Simulation summary

Ni₂InSn₃ in P4̄m2 / AM05 (remark: doubtful: it includes the strain energy of another functional's geometry) / energy relative to the Pn3̄m ordering: 1.599 meV per atom